compound & symmetry & theory & result \\
\hline
C$_2$H$_9$Ag$_2$N$_2$S$_3$Sb & Pc & r2SCAN+rVV10 & mean Ag Bader volume 20.5 Å^3; mean Sb Bader volume 22.3 Å^3; mean C Bader volume 7.9 Å^3; mean N Bader volume 13.3 Å^3; mean H Bader volume 4.7 Å^3; mean S Bader volume 28.4 Å^3 \\
Cs$_3$U$_3$SnS$_8$ & R$\bar{3}$m & r2SCAN+rVV10 & mean Cs Bader volume 37.6 Å^3; mean U Bader volume 20.6 Å^3; mean Sn Bader volume 22.6 Å^3; mean S Bader volume 32.2 Å^3 \\
silver antimonate (AgSbO$_3$) & C2/m & DFT-r2SCAN & mean Ag Bader volume 19.7 Å^3; mean Sb Bader volume 9.2 Å^3; mean O Bader volume 13.9 Å^3 \\
PtAu7Zn4 & P-1 & DFT-r2SCAN & mean Pt Bader volume 17.7 Å^3; mean Au Bader volume 20.3 Å^3; mean Zn Bader volume 11.4 Å^3 \\
CaAu$_2$SnGe & P4/nmm & DFT-r2SCAN & mean Ca Bader volume 15.0 Å^3; mean Au Bader volume 26.7 Å^3; mean Sn Bader volume 23.9 Å^3; mean Ge Bader volume 18.8 Å^3 \\
CaAg$_2$ & P6/mmm & DFT-r2SCAN & mean Ca Bader volume 14.8 Å^3; mean Ag Bader volume 27.6 Å^3 \\
Y2TiPt4Ga3 & P-4m2 & DFT-r2SCAN & mean Y Bader volume 15.5 Å^3; mean Ti Bader volume 10.7 Å^3; mean Pt Bader volume 24.7 Å^3; mean Ga Bader volume 14.4 Å^3 \\
La$_2$Mg$_{16}$Bi & R3m & DFT-r2SCAN & mean La Bader volume 30.5 Å^3; mean Mg Bader volume 15.6 Å^3; mean Bi Bader volume 48.5 Å^3 \\
Sr3Au & Cmcm & r2SCAN+rVV10 & mean Sr Bader volume 35.2 Å^3; mean Au Bader volume 56.3 Å^3 \\
C18H12 & P21/c & r2SCAN+rVV10 & mean C Bader volume 11.2 Å^3; mean H Bader volume 6.5 Å^3 \\
CsCuHfSe$_2$S & Cmcm & r2SCAN+rVV10 & mean Cs Bader volume 34.1 Å^3; mean Cu Bader volume 13.1 Å^3; mean Hf Bader volume 12.9 Å^3; mean Se Bader volume 32.2 Å^3; mean S Bader volume 24.5 Å^3 \\
Cs$_2$GaTiCl$_6$ & Immm & r2SCAN+U+rVV10 & mean Cs Bader volume 38.0 Å^3; mean Ga Bader volume 20.1 Å^3; mean Ti Bader volume 9.5 Å^3; mean Cl Bader volume 31.2 Å^3 \\
Ca2LaIr2 & Immm & DFT-r2SCAN & mean Ca Bader volume 14.4 Å^3; mean La Bader volume 24.0 Å^3; mean Ir Bader volume 34.4 Å^3 \\
SrPbBi$_2$TiNb$_2$O$_{12}$ & I4mm & DFT-r2SCAN & mean Sr Bader volume 15.4 Å^3; mean Pb Bader volume 18.6 Å^3; mean Bi Bader volume 18.9 Å^3; mean Ti Bader volume 6.7 Å^3; mean Nb Bader volume 8.8 Å^3; mean O Bader volume 12.7 Å^3 \\
V$_4$Rh$_2$Pt$_3$ & C2/m & DFT-r2SCAN & mean V Bader volume 10.1 Å^3; mean Rh Bader volume 15.5 Å^3; mean Pt Bader volume 18.9 Å^3 \\
Sr$_4$CrRe$_2$O$_{12}$ & R$\bar{3}$m & r2SCAN+U & mean Sr Bader volume 15.5 Å^3; mean Cr Bader volume 7.4 Å^3; mean Re Bader volume 8.8 Å^3; mean O Bader volume 12.2 Å^3 \\
NbW$_3$S$_8$ & Pmm2 & r2SCAN+rVV10 & mean Nb Bader volume 11.8 Å^3; mean W Bader volume 13.0 Å^3; mean S Bader volume 21.2 Å^3 \\
Sc$_3$MoAl$_8$ & R3m & DFT-r2SCAN & mean Sc Bader volume 12.2 Å^3; mean Mo Bader volume 23.0 Å^3; mean Al Bader volume 18.0 Å^3 \\
CuGaAl & P4$_2$/mmc & DFT-r2SCAN & mean Cu Bader volume 20.7 Å^3; mean Ga Bader volume 17.1 Å^3; mean Al Bader volume 9.2 Å^3 \\
Ta$_3$InC$_2$ & P6$_3$/mmc & DFT-r2SCAN & mean Ta Bader volume 13.4 Å^3; mean In Bader volume 21.3 Å^3; mean C Bader volume 11.2 Å^3 \\
LaPd$_5$In$_2$ & Immm & DFT-r2SCAN & mean La Bader volume 19.7 Å^3; mean Pd Bader volume 19.8 Å^3; mean In Bader volume 19.4 Å^3 \\
NiRu$_2$Rh$_2$ & C2/c & DFT-r2SCAN & mean Ni Bader volume 10.3 Å^3; mean Ru Bader volume 13.6 Å^3; mean Rh Bader volume 13.9 Å^3 \\
Cs$_3$TlV$_2$Cl$_9$ & C2/m & r2SCAN+U+rVV10 & mean Cs Bader volume 37.6 Å^3; mean Tl Bader volume 27.5 Å^3; mean V Bader volume 10.4 Å^3; mean Cl Bader volume 30.1 Å^3 \\
Ba$_2$AuAl & R3m & r2SCAN+rVV10 & mean Ba Bader volume 49.2 Å^3; mean Au Bader volume 39.3 Å^3; mean Al Bader volume 22.3 Å^3 \\